Calculated properties

MgNiMn3O8 [R-3m, No. 166] by r²SCAN+U -> site moments (Ni) -1.70 μB, site moments (Mn) 2.69 μB